When Ga₃Zr₅C (P6₃/mcm, No. 193) is calculated with DFT-r2SCAN, the cell volume V (Z = 2) is 328.9 Å³ and the volume per atom is 18.27 Å³.